formula & space group & theory & result \\
\hline
Mg$_2$Rh$_4$H$_{11}$ & I4/mmm, tetragonal & DFT (r2SCAN) & volume of the unit cell (Z = 2) 303.3 Å³ \\
NbNi2Cu & I4/mmm & hybrid DFT (HSE06) & volume of the unit cell 99.16 Å³; number of atoms in the cell 8 \\